DFT results

Calculations on YAg2Au2In in Imm2 with DFT-LDA yield a unit-cell volume of 227.5 Å³ and a number of atoms in the cell of 12.
Calculations on lithium nitrate (LiNO3) in R-3c with rev-vdW-DF2 yield a volume of the unit cell (hexagonal axes) of 287.4 Å³, a number of formula units Z of 6 and a volume per atom of 9.580 Å³.